Simulation summary

C10H12N2O10Zn2 (P21/c); r²SCAN + spin-orbit coupling; valence-band spin splitting: 0.00 meV; valence-band spin-splitting coefficient α: 0.00 eV Å; spin-orbit-induced spin splitting in the conduction band: 0.00 meV; spin-splitting coefficient α_CB: 0.00 eV Å